tetragonal Co2NiPtN [#123]; r²SCAN; magnetic moment 0.91 Bohr magnetons per atom
Cs2NbSe2S [C2/m]; r²SCAN+rVV10; normalized first moment of the occupied S 3p projected density of states about the VBM -3.43 eV
InGaO<sub>3</sub>(0001)/MgAl<sub>2</sub>C<sub>2</sub>(0001) interface; r²SCAN+rVV10 with HSE06 band edges; valence-band offset (InGaO<sub>3</sub> minus MgAl<sub>2</sub>C<sub>2</sub>) -3.69 eV; conduction-band offset (InGaO<sub>3</sub> minus MgAl<sub>2</sub>C<sub>2</sub>) -2.92 eV
Ti<sub>2</sub>Ru<sub>5</sub>Al<sub>3</sub> [P2/m]; HISS; DOS within ~0.2 eV of E<sub>F</sub> 0.261 states/eV per atom
Mg2RuH6 [Fm-3m], -2% uniaxial strain along [111]; r²SCAN; V/N 7.9 Å^3/atom
CaIrN [P4<sub>2</sub>/mmc]; r²SCAN; unscreened free-carrier plasma energy ħω_p 5.86 eV; lowest principal unscreened plasma frequency 2.21 eV; lowest plasmon frequency 13.42 eV; plasmonic FOM (−Re ε/Im ε) at 633 nm 0.66; solar absorptance at zero transmittance 38 %
TiTaV<sub>2</sub>O<sub>6</sub> [P1], at 600 K; r²SCAN+U; median free path ℓ of the phonons that carry heat 36 nm; median speed of heat-carrying phonons 3.3 km/s; median lifetime of the phonons responsible for heat conduction 8.8 ps
LiI(110)/InAs(110) junction, coincidence cell 2; r²SCAN+rVV10; interface separation energy 0.587 J m-2; shortest nearest-neighbor distance across the interface 2.69 angstrom; interface dipole -0.365 eV
Ba3SrO4 [Cmmm], Li on Sr's site, in the growth that favours it most; r²SCAN with HSE06 band edges (remark: further charges may be stable); E<sub>form</sub> at the VBM (q = +1) 1.51 eV; E<sub>form</sub> at the VBM (q = -1) 2.19 eV
Ba<sub>5</sub>(PO<sub>4</sub>)<sub>3</sub>Br [P6<sub>3</sub>/m]; r²SCAN; energy above the hull (EAH) 0.0 meV atom⁻¹; cohesive energy (E<sub>coh</sub>) 5.77 eV per atom; mass density 4.87 g/cm3
TiVGe [I4/mmm]; r²SCAN; elastic shear modulus 69.6 GPa; Young's modulus of elasticity 180 GPa; Poisson's ratio (μ) 0.29; mass density 6.30 g/cm3; bulk modulus −V(∂P/∂V) 144 GPa; universal elastic anisotropy index 4.5
La<sub>6</sub>In<sub>2</sub>CO [Fm-3m]; PBEsol; DOS within ~0.4 eV of E<sub>F</sub> 0.593 states/eV per atom
Ti4Co5Ni [P4/mmm]; r²SCAN; compression modulus 166 GPa
ScIrF6 [R-3]; r²SCAN; cohesive energy with SOC 4.85 eV per atom
Mg<sub>2</sub>GaCr<sub>3</sub>S<sub>8</sub> [R-3m]; r²SCAN and HSE06; frequency of the most intense IR-active phonon 306 cm^-1; absolute infrared intensity of the most intense band 1321 km/mol; summed IR intensity ΣI_IR 5178 km/mol; maximum polar LO phonon wavenumber 417 cm^-1
Ti<sub>2</sub>RuPdSb<sub>2</sub> [I-42d]; r²SCAN; bulk/shear modulus ratio 2.58; compressional wave velocity 5.31 km/s; speed of sound (transverse waves) 2.68 km/s; mean sound speed 3.01 km/s; Debye temperature (Θ<sub>D</sub>) 334 K; minimum lattice thermal conductivity 0.83 W/mK
SrMg<sub>2</sub>Cu<sub>2</sub>Ge<sub>2</sub> [R-3m]; r²SCAN; free-carrier plasma frequency 3.68 eV; r.m.s. Fermi speed 6.78 ×10⁵ m/s; λ × ρ<sub>0</sub> 25.2 ×10⁻¹⁶ Ω m²; minimum plasma frequency 2.84 eV; Drude plasma energy (maximum over directions) 4.04 eV; figure of merit ρλ along the optimal transport axis 21.5 ×10⁻¹⁶ Ω m²
alpha-Ge, F<sub>Ge</sub> center; r²SCAN with HSE06 band edges (remark: further charges may be stable); E<sub>CBM</sub> - E(2-/-) 0.15 eV; E<sub>CBM</sub> - E(3-/2-) 0.13 eV
P4/nmm PbBrF(001) on R3m GeTe(11-20); r²SCAN+rVV10 with HSE06 band edges; valence-band offset (PbBrF minus GeTe) -2.80 eV
Na<sub>2</sub>TeO<sub>4</sub> [I-42m]; SCAN+rVV10; effective mass of electrons 0.62 m0
RhSn<sub>2</sub>(110) surface [Cmce], Sn-terminated, with Rh beneath; r²SCAN; surface energy per unit area 1.05 J m-2
CsBaPdO3 [C2/m]; HSE06; maximum magnitude of the atomic-sphere moment μ(Pd) 0.36 μ_B; maximum magnitude of the atomic-sphere moment μ(O) 0.31 μ_B
Cs9Os4O21 [P1]; HSE06; computed smallest direct gap 2.62 eV
Cr<sub>3</sub>NbHf<sub>2</sub>N<sub>6</sub> [P3m1]; PBEsol; V/N 9.8 Å^3/atom